According to DFT-r2SCAN, Hf2TiPt9 (space group P4/mmm) has an energy above hull of 8 meV/atom, a cohesive energy of 6.78 eV/atom, a states at Fermi level of 0.12 per eV per atom, an unenhanced Sommerfeld coefficient of 3.5 mJ/(mol K²), a density of 18.98 g/cm³ and a formation energy with spin-orbit coupling of -1.041 eV/atom.

At the r2SCAN+rVV10 level, RaLaBr4 (space group C2/c) shows an energy above hull of 1 meV/atom, a cohesive energy of 4.26 eV/atom, a states at Fermi level of 0.09 per eV per atom, an unenhanced Sommerfeld coefficient of 1.26 mJ/(mol K²), a density of 5.44 g/cm³ and a formation energy with spin-orbit coupling of -2.288 eV/atom.

At the DFT-r2SCAN level, Sc2Rh3Si5 (space group C2/c) shows an energy above hull of 12 meV/atom, a cohesive energy of 5.69 eV/atom, a states at Fermi level of 0.34 per eV per atom, an unenhanced Sommerfeld coefficient of 7.9 mJ/(mol K²) and a density of 5.82 g/cm³.

According to DFT-r2SCAN, Ta3Mo2Au (space group P4/mmm) has an energy above hull of 61 meV/atom, a cohesive energy of 6.55 eV/atom, a states at Fermi level of 0.95 per eV per atom, an unenhanced Sommerfeld coefficient of 13.38 mJ/(mol K²), a density of 15.13 g/cm³ and a formation energy with spin-orbit coupling of -0.147 eV/atom.

At the DFT-r2SCAN level, MgFeAl4 (space group Pmma) shows an energy above hull of 57 meV/atom, a cohesive energy of 3.56 eV/atom, a states at Fermi level of 0.25 per eV per atom, an unenhanced Sommerfeld coefficient of 3.54 mJ/(mol K²) and a density of 3.25 g/cm³.

At the DFT-r2SCAN level, Ca4GaSnN2 (space group Amm2) shows an energy above hull of 88 meV/atom, a cohesive energy of 3.84 eV/atom, a states at Fermi level of 0.20 per eV per atom, an unenhanced Sommerfeld coefficient of 3.76 mJ/(mol K²), a density of 3.74 g/cm³ and a formation energy with spin-orbit coupling of -0.836 eV/atom.

At the DFT-r2SCAN level, ScPtGaGe (space group C2/m) shows an energy above hull of 68 meV/atom, a cohesive energy of 4.95 eV/atom, a states at Fermi level of 0.40 per eV per atom, an unenhanced Sommerfeld coefficient of 3.80 mJ/(mol K²), a density of 9.37 g/cm³ and a formation energy with spin-orbit coupling of -0.831 eV/atom.

At the DFT-r2SCAN level, Cu3Au-type VIr3 shows an energy above hull of 19 meV/atom, a cohesive energy of 7.05 eV/atom, a states at Fermi level of 0.44 per eV per atom, an unenhanced Sommerfeld coefficient of 4.20 mJ/(mol K²), a density of 18.85 g/cm³ and a formation energy with spin-orbit coupling of -0.533 eV/atom.

At the DFT-r2SCAN level, Mg2CrPd5 (space group Pbam) shows an energy above hull of 31 meV/atom, a cohesive energy of 3.87 eV/atom, a states at Fermi level of 0.55 per eV per atom, an unenhanced Sommerfeld coefficient of 10.32 mJ/(mol K²) and a density of 8.63 g/cm³.

At the DFT-r2SCAN level, Ru9Zn7Sb8 (space group Fm-3m) shows an energy above hull of 0.0 meV/atom, a cohesive energy of 3.86 eV/atom, a states at Fermi level of 0.38 per eV per atom, an unenhanced Sommerfeld coefficient of 21.1 mJ/(mol K²), a density of 9.22 g/cm³ and a formation energy with spin-orbit coupling of -0.220 eV/atom.

According to DFT-r2SCAN, La4Rh12B3As (space group Im-3m) has an energy above hull of 51 meV/atom, a cohesive energy of 5.82 eV/atom, a states at Fermi level of 0.61 per eV per atom, an unenhanced Sommerfeld coefficient of 28.8 mJ/(mol K²) and a density of 9.60 g/cm³.

Experiment gives V2N (P-31m) a density of 5.99 g/cm³ (specific gravity). According to DFT-r2SCAN, V2N (space group Pbcn) has an energy above hull of 0.0 meV/atom, a cohesive energy of 5.80 eV/atom, a states at Fermi level of 0.61 per eV per atom, an unenhanced Sommerfeld coefficient of 4.32 mJ/(mol K²) and a density of 6.22 g/cm³.

At the DFT-r2SCAN level, Ca2RhCuN (space group P4/mmm) shows an energy above hull of 127 meV/atom, a cohesive energy of 4.14 eV/atom, a states at Fermi level of 0.38 per eV per atom, an unenhanced Sommerfeld coefficient of 4.45 mJ/(mol K²) and a density of 4.68 g/cm³.

At the DFT-r2SCAN level, Fe3PtAl4 (space group Pmmm) shows an energy above hull of 73 meV/atom, a cohesive energy of 4.69 eV/atom, a states at Fermi level of 0.25 per eV per atom, an unenhanced Sommerfeld coefficient of 4.64 mJ/(mol K²), a density of 7.48 g/cm³ and a formation energy with spin-orbit coupling of -0.430 eV/atom.

According to DFT-r2SCAN, LaCoRuP2 (space group I-4m2) has an energy above hull of 20 meV/atom, a cohesive energy of 5.41 eV/atom, a states at Fermi level of 0.37 per eV per atom, an unenhanced Sommerfeld coefficient of 4.40 mJ/(mol K²) and a density of 7.08 g/cm³.

According to DFT-r2SCAN, CoGa4 (space group R-3m) has an energy above hull of 82 meV/atom, a cohesive energy of 3.28 eV/atom, a states at Fermi level of 0.34 per eV per atom, an unenhanced Sommerfeld coefficient of 4.00 mJ/(mol K²) and a density of 6.78 g/cm³.

According to DFT-r2SCAN, ScMo2Al (space group F-43m) has an energy above hull of 70 meV/atom, a cohesive energy of 4.92 eV/atom, a states at Fermi level of 0.04 per eV per atom, an unenhanced Sommerfeld coefficient of 0.40 mJ/(mol K²) and a density of 6.64 g/cm³.

According to DFT-r2SCAN, Li6CrH8 (space group Fm-3m) has an energy above hull of 41 meV/atom, a cohesive energy of 2.47 eV/atom, a states at Fermi level of 0.10 per eV per atom, an unenhanced Sommerfeld coefficient of 3.5 mJ/(mol K²) and a density of 1.27 g/cm³.

According to DFT-r2SCAN, Y3CBi (space group Pm-3m) has an energy above hull of 22 meV/atom, a cohesive energy of 5.14 eV/atom, a states at Fermi level of 0.58 per eV per atom, an unenhanced Sommerfeld coefficient of 6.90 mJ/(mol K²), a density of 6.82 g/cm³ and a formation energy with spin-orbit coupling of -0.661 eV/atom.

At the DFT-r2SCAN level, Hf3AuC2 (space group P63/mmc) shows an energy above hull of 16 meV/atom, a cohesive energy of 7.20 eV/atom, a states at Fermi level of 0.60 per eV per atom, an unenhanced Sommerfeld coefficient of 8.46 mJ/(mol K²), a density of 13.87 g/cm³ and a formation energy with spin-orbit coupling of -0.919 eV/atom.

According to DFT-r2SCAN, Sc8PtZn2 (space group C2/m) has an energy above hull of 62 meV/atom, a cohesive energy of 4.10 eV/atom, a states at Fermi level of 0.85 per eV per atom, an unenhanced Sommerfeld coefficient of 22.0 mJ/(mol K²), a density of 4.89 g/cm³ and a formation energy with spin-orbit coupling of -0.384 eV/atom.

According to r2SCAN+rVV10, NbMo2Se2S4 (space group R3m) has an energy above hull of 53 meV/atom, a cohesive energy of 5.00 eV/atom, a states at Fermi level of 0.04 per eV per atom, an unenhanced Sommerfeld coefficient of 0.90 mJ/(mol K²) and a density of 5.44 g/cm³.

In experiments on CoPt (P4/mmm), the formation enthalpy is -26.8 kJ/mol, or -0.139 eV/atom (ordered). In experiments on CoPt (P4/mmm), the density is 15.5 g/cm³ (permanent magnet grade). At the DFT-r2SCAN level, CoPt (space group Pmma) shows an energy above hull of 4 meV/atom, a cohesive energy of 5.34 eV/atom, a states at Fermi level of 0.66 per eV per atom, an unenhanced Sommerfeld coefficient of 3.14 mJ/(mol K²), a density of 15.79 g/cm³ and a formation energy with spin-orbit coupling of -0.123 eV/atom.

According to DFT-r2SCAN, La3CoAl3Ge2 (space group P-62m) has an energy above hull of 88 meV/atom, a cohesive energy of 4.56 eV/atom, a states at Fermi level of 0.30 per eV per atom, an unenhanced Sommerfeld coefficient of 6.39 mJ/(mol K²) and a density of 5.84 g/cm³.